Computed values

Q: What does r²SCAN give for hexagonal Bi2Nb3O6 in P-62m, hexagonal?
A: The cell volume (Z = 1) is 160.1 Å³.

Q: What does r2SCAN+U give for Ni3Sn(PO4)4 in Pm?
A: The cell volume (24 atoms) is 266.2 Å³.

Q: What does rVV10 give for orthorhombic ClO3PbV in Pnma, orthorhombic?
A: The cell volume is 389.3 Å³ and the number of atoms in the cell is 24.

Task: estimate the DFT-LDA result for GeSi5C2 in Amm2.
Answer: cell volume (16 atoms) 237.2 Å³

Q: What does r2SCAN+U give for Cu2RhO2F in P21/m?
A: The cell volume (12 atoms) is 147.7 Å³ and the volume per atom is 12.31 Å³.

Q: What does r²SCAN give for orthorhombic CuHfPdPt in Pmmm, orthorhombic?
A: The cell volume is 61.87 Å³ and the number of atoms in the cell is 4.

Q: What does r2SCAN0 give for orthorhombic Ge3O8Si in Cmmm, orthorhombic?
A: The cell volume is 208.3 Å³, the number of formula units Z is 2 and the volume per atom is 8.680 Å³.

Q: What does optB88-vdW give for rhombohedral Cd2STe in R3m, rhombohedral?
A: The cell volume (hexagonal axes) is 734.9 Å³, the number of formula units Z is 6 and the volume per atom is 30.62 Å³.

Task: estimate the r2SCAN+rVV10 result for rhombohedral RbSbSeTh in R3m, rhombohedral.
Answer: cell volume (hexagonal axes) 431.6 Å³, number of atoms in the cell 12 and volume per atom 35.97 Å³

Q: What does optB86b-vdW give for NbBSe in R-3m?
A: The cell volume (hexagonal axes) is 271.1 Å³ and the number of formula units Z is 6.

Task: estimate the r2SCAN+U result for Hg2FeWO6 in Imm2.
Answer: cell volume (40 atoms) 554.0 Å³ and volume per atom 13.85 Å³

Q: What does r²SCAN give for orthorhombic AsMg4NSb in Cmcm, orthorhombic?
A: The cell volume is 505.3 Å³ and the number of formula units Z is 4.

Q: What does GGA-PBEsol give for trigonal AlInSb2 in P3m1, trigonal?
A: The cell volume is 127.4 Å³, the number of formula units Z is 1 and the volume per atom is 31.85 Å³.

Q: What does PET-OMAD-S (machine-learned potential) give for HfIrAuIn in F-43m?
A: The cell volume is 283.7 Å³ and the number of formula units Z is 4.

Q: What does CHGNet 0.3.0 (machine-learned potential) give for orthorhombic BiCoO3 (bismuth cobaltate) in Pnma, orthorhombic (remark: doubtful: it relaxed to a cell whose proportions differ from the given one's by over 8%)?
A: The cell volume (Z = 4) is 241.1 Å³.

Task: estimate the SevenNet-l3i5 (machine-learned potential) result for monoclinic IrPtSi2 in P21/m, monoclinic.
Answer: cell volume 120.5 Å³ and number of formula units Z 2